Calculated properties

compound	space group	case	method	remark	result
orthorhombic PO$_{2}$F	No. 19	positive charge carriers (holes)	r²SCAN+SOC	The holes are so heavy that they may hop rather than move in bands, which the calculation assumes	thermoelectric power at room temperature and a carrier density of 1e+18 cm⁻³ 772 μV/K; thermoelectric power at room temperature and a carrier density of 1e+19 cm⁻³ 574 μV/K; thermoelectric power at room temperature and a carrier density of 1e+20 cm⁻³ 376 μV/K; thermoelectric power at room temperature and a carrier density of 1e+21 cm⁻³ 186 μV/K
trigonal SrTlO$_{6}$I	No. 149	-	PBEsol+D3	-	bulk elastic modulus 80 GPa
orthorhombic Y$_{2}$Pt	No. 62	-	r2SCAN meta-GGA	-	ρλ along the worst axis 37.1 ×10⁻¹⁶ Ω m²
simple cubic Po	-	(110)-oriented surface, Po-terminated, with Po beneath	r²SCAN+rVV10	-	tensile surface stress τ averaged over in-plane directions 0.6 N/m
tetragonal MoRh$_{3}$Al$_{2}$	No. 123	-	PET-OMat-S (machine-learned potential)	-	lowest optical phonon frequency at Γ (imaginary shown as negative) 113.3 cm^-1
triclinic BaAu$_{2}$SiSeS$_{3}$	No. 1	-	r²SCAN+rVV10	without LO-TO splitting	maximum zone-center phonon frequency (no LO-TO splitting) 504 cm^-1
tetragonal ZrOS	-	-	HSE06+SOC	-	undoped conductivity σ divided by scattering time τ at 900 K 0.00021 ×10¹⁸ per Ω m s
tetragonal MgGa$_{6}$Al	No. 123	Sn dopant on a Ga site (SnGa) (next to 8 Ga and 4 Mg), 4.17% Sn	HSE06 hybrid DFT	-	near-Fermi-level density of states (DOS, window half-width ≈ 0.4 eV) 0.332 states/eV per atom
tetragonal Zr$_{3}$Ni$_{4}$Bi$_{2}$Sb$_{2}$	No. 121	mobile electrons	r²SCAN+SOC	The undoped crystal's own electrons and holes change the coefficient by 10 μV/K or more up to 10¹⁸ per cm³ at 600 K and up to 10¹⁹ at 900 K, and the second set's often at heavier doping and lower temperature too. Those values hang on the gap, and on giving electrons and holes the same relaxation time. HSE06 gives these bands a gap of 0.59 eV	maximum PF/τ at room temperature 13 ×10¹⁰ W/(m K² s); maximum PF/τ at 600 K 40 ×10¹⁰ W/(m K² s); maximum PF/τ at 900 K 69 ×10¹⁰ W/(m K² s)
monoclinic FeZrBr$_{7}$	No. 7	-	r²SCAN+U+rVV10	-	per-atom electron population of the occupied Fe(3d) states 5.9; occupied Fe 3d band centre relative to the VBM -5.53 eV; per-atom electron population of the occupied Zr(4d) states 2.6; per-atom electron population of the occupied Br(4p) states 5.3; occupied Br 4p band centre relative to the VBM -1.47 eV
monoclinic YbPu(PO$_{4}$)$_{2}$	No. 5	-	r2SCAN meta-GGA	-	distance to the convex hull 9 meV atom⁻¹; E$_{coh}$ 5.98 eV atom⁻¹; volumetric mass density 6.80 g/cm^3; E$_{form}$ (SOC) -3.084 eV atom⁻¹
tetragonal LaPtBi$_{2}$	No. 129	-	r2SCAN meta-GGA	-	volume per atom 27.7 Å³/atom
triclinic C$_{2}$H$_{5}$N$_{11}$O$_{2}$	No. 2	at 1.5 GPa	r²SCAN+D3(BJ)	doubtful	m$_{e}$* 8.19 mₑ
Nb2C	Pnma	-	r²SCAN+rVV10	-	volume per atom 14.0 Å³/atom
Tl2GeS3	P-1	electrons	HSE06+SOC	-	peak thermoelectric power factor per relaxation time at room temperature for a thermopower magnitude of 100 μV/K or more 17 ×10¹⁰ W/(m K² s)
tetragonal Zn$_{3}$P$_{2}$S$_{8}$	No. 118	paired P-on-S and S-on-P antisites, charge: 0	r2SCAN meta-GGA	-	swap energy ΔE$_{swap}$ for two nearby atoms 4.07 eV